When ZnIn2Te4 [I-4] is calculated with DFT-r2SCAN, the electronic part of the relative permittivity (ε_el) is 8.73.
When Gd₃AlO₆ [Cmc2₁] is calculated with DFT-HSE06, the electronic part of the relative permittivity (ε_el) is 3.68, the refr. index is 1.92, the birefringence magnitude is 0.018, the below-gap reflectance is 0.099 and the electronic polarizability is 15.4 Å³ per formula unit.
When MgCr₂Ge₄O₁₂ [C2] is calculated with r2SCAN+U and HSE06, the electronic part of the relative permittivity (ε_el) is 3.44, the ionic contribution to the dielectric constant is 5.30, the refr. index is 1.85, the birefringence magnitude is 0.014, the below-gap reflectance is 0.090 and the electronic polarizability is 23.9 Å³ per formula unit.
We ran r2SCAN+U and HSE06 on nickel niobate [C2/m] (remark: has imaginary modes) and found that its electronic part of the relative permittivity (ε_el) is 5.40, its refr. index is 2.32, its birefringence magnitude is 0.329, its below-gap reflectance is 0.159, its electronic polarizability is 14.5 Å³ per formula unit and its largest ω_LO among the polar modes is 844 cm⁻¹.
We ran DFT-r2SCAN on Ag₃AuO₂ [R3̄m] and found that its electronic part of the relative permittivity (ε_el) is 7.03, its ionic contribution to the dielectric constant is 1.95, its refr. index is 2.65, its birefringence magnitude is 0.125, its below-gap reflectance is 0.205 and its electronic polarizability is 17.0 Å³ per formula unit.
We ran r2SCAN+U and HSE06 on CuNiV₄O₁₂ [C2] and found that its electronic part of the relative permittivity (ε_el) is 4.17, its ionic contribution to the dielectric constant is 4.99, its refr. index is 2.04, its birefringence magnitude is 0.089, its below-gap reflectance is 0.117 and its electronic polarizability is 28.8 Å³ per formula unit.
When Y2S3 (P21/m) is measured, the refractive index is 2.61 (at 589 nm). When δ-yttrium(III) sulfide is calculated with DFT-HSE06, the electronic part of the relative permittivity (ε_el) is 5.66, the refr. index is 2.38, the birefringence magnitude is 0.014, the below-gap reflectance is 0.166 and the electronic polarizability is 17.4 Å³ per formula unit.
As measured, Ag2(NH3)4SO4 (P-421c) has a refractive index of 1.6899 (single crystal, along c, 293 K). We ran r2SCAN and r2SCAN+rVV10 on Ag₂(NH₃)₄SO₄ [P4̄2₁c] and found that its electronic part of the relative permittivity (ε_el) is 2.83, its ionic contribution to the dielectric constant is 2.56, its refr. index is 1.68, its birefringence magnitude is 0.126, its below-gap reflectance is 0.065 and its electronic polarizability is 19.8 Å³ per formula unit.